DFT results

Task: estimate the DFT-r2SCAN result for SrPtAuIn in R3m.
Answer: ⟨q_Bader⟩(Sr) 1.45 e, ⟨q_Bader⟩(Pt) -1.15 e, ⟨q_Bader⟩(Au) -0.87 e and ⟨q_Bader⟩(In) 0.57 e

Q: What does DD-r2SCANH+SOC give for AlGeTe3 in P-31m, no. 162 (in the unit cell of AlSiTe3)?
A: The calculated band gap Eg is 1.4 eV.

Q: What does DFT-r2SCAN give for Au2ZnSn in Pmmn, no. 59?
A: The ⟨q_Bader⟩(Au) is -0.63 e, the ⟨q_Bader⟩(Zn) is 0.55 e and the ⟨q_Bader⟩(Sn) is 0.72 e.

Task: estimate the DFT-r2SCAN result for CaGa2Al2 in I4/mmm, no. 139.
Answer: ε2 at 3 eV excluding the intraband (Drude) term 24 and ε2 at 5 eV excluding the intraband (Drude) term 5.6

Task: estimate the DFT-r2SCAN result for Ba2Cu3O5 in Immm, no. 71.
Answer: formation energy from the elements -1.6 eV atom⁻¹

Task: estimate the r2SCAN+D3(BJ) result for Li substituting for Ta (site 2 of 2) in 4Hb-TaS2 in P63/mmc (1 in 12).
Answer: density of states within about 0.4 eV of the Fermi energy 0.448 states/eV per atom

Q: What does r2SCAN+SOC give for K2ZrI4Cl2 in C2/m?
A: The VB spin splitting is 0.00 meV, the α (VB spin splitting) is 0.00 eV Å, the conduction-band spin splitting is 0.00 meV and the SOC-induced spin-splitting parameter α (conduction band) is 0.00 eV Å.

Q: What does DFT-HSE06 give for a (11-20)-oriented surface of CoCu in R-3m, no. 166 (3.7 Å thick film)?
A: The density of states within about 0.2 eV of the Fermi energy is 0.234 states/eV per atom and the largest local spin magnetic moment μ_spin is 2.151 μB.